HSE06 + SOC gives the GaAsSb (Sb content 50%)/AlAs interface on a (001) In0.044Ga0.956As substrate an electron barrier from the first layer into the second of -0.117 eV, a hole barrier from the first layer into the second of 1.24 eV, a calculated first layer's gap of 0.864 eV and a calculated second layer's gap of 1.99 eV.

HSE06 + SOC predicts that the Al0.125Ga0.875As0.875P0.125/AlGaP (Al content 50%) interface on a (001) GaP substrate has an electron barrier from the first layer into the second of -0.249 eV, a hole barrier from the first layer into the second of 0.872 eV, a calculated first layer's gap of 1.59 eV and a calculated second layer's gap of 2.21 eV.

HSE06 + SOC predicts that the In0.1875Al0.0625Ga0.75As/GaAsSb (Sb content 25%) interface on a (001) GaAs substrate has an electron barrier from the first layer into the second of 0.155 eV, a hole barrier from the first layer into the second of -0.335 eV, a calculated first layer's gap of 1.12 eV and a calculated second layer's gap of 0.941 eV.

HSE06 + SOC gives the In0.0625Al0.9375As0.3125Sb0.6875/AlAsSb (Sb content 43.75%) interface on a (001) InP substrate an electron barrier from the first layer into the second of -0.078 eV, a hole barrier from the first layer into the second of 0.344 eV, a calculated first layer's gap of 1.287 eV and a calculated second layer's gap of 1.553 eV.

a dielectric-dependent hybrid + SOC predicts that the SrZr0.25Hf0.75O3/BiSc0.75In0.25O3 interface on a (001) SrZr0.25Hf0.75O3 substrate (remark: this method failed a lab check: barrier for electrons) has an electron barrier from the first layer into the second of -1.648 eV.

HSE06 + SOC gives Zn0.375Cd0.625Se/Hg0.25Zn0.375Cd0.1875Mg0.1875Se on InP(001) an electron barrier from the first layer into the second of -0.0987 eV, a hole barrier from the first layer into the second of -0.0455 eV, a calculated first layer's gap of 1.62 eV and a calculated second layer's gap of 1.47 eV.

HSE06 + SOC predicts that the AlSb/AlGaSb (Al content 75%) interface on a (001) GaSb substrate has an electron barrier from the first layer into the second of 0.011 eV, a hole barrier from the first layer into the second of -0.116 eV, a calculated first layer's gap of 1.456 eV and a calculated second layer's gap of 1.350 eV.

HSE06 + SOC gives the AlP/In0.3125Al0.5Ga0.1875As0.25P0.75 interface on a (001) AlP substrate an electron barrier from the first layer into the second of 0.245 eV, a hole barrier from the first layer into the second of -0.629 eV, a calculated first layer's gap of 2.25 eV and a calculated second layer's gap of 1.87 eV.

HSE06 + SOC gives the Ge/In0.3125Al0.6875As0.5625P0.4375 interface on a (110) Ge substrate (remark: this method failed a lab check: barrier for electrons) an electron barrier from the first layer into the second of 0.073 eV.

HSE06 + SOC predicts that the GaAs/GaAsP (P content 56.25%) interface on a (001) GaAs0.4375P0.5625 substrate has an electron barrier from the first layer into the second of 0.241 eV, a hole barrier from the first layer into the second of 0.365 eV, a calculated first layer's gap of 1.42 eV and a calculated second layer's gap of 2.02 eV.

HSE06 + SOC predicts that the GaSb/AlGaSb (Al content 18.75%) interface on a (110) Al0.1875Ga0.8125Sb substrate has an electron barrier from the first layer into the second of 0.129 eV, a hole barrier from the first layer into the second of 0.0937 eV, a calculated first layer's gap of 0.562 eV and a calculated second layer's gap of 0.785 eV.

HSE06 + SOC gives the GeSn (Sn content 6.25%)/SiGe (Ge content 68.75%) interface on a (001) Si0.375Ge0.625 substrate an electron barrier from the first layer into the second of -0.0112 eV, a hole barrier from the first layer into the second of 0.455 eV, a calculated first layer's gap of 0.500 eV and a calculated second layer's gap of 0.944 eV.

HSE06 + SOC gives the GaAs/In0.25Ga0.75As0.6875P0.3125 interface on a (110) GaAs substrate an electron barrier from the first layer into the second of -0.035 eV, a hole barrier from the first layer into the second of 0.053 eV, a calculated first layer's gap of 1.304 eV and a calculated second layer's gap of 1.323 eV.